1. Mn2PtSe6 (space group C2/m): r²SCAN+rVV10 field gradient Vzz (Mn) 0.52 ×10²¹ V/m², field gradient's asymmetry (Mn) 0.03, quadrupole coupling size (Mn) 4.15 MHz, highest NQR line (Mn) 1.24 MHz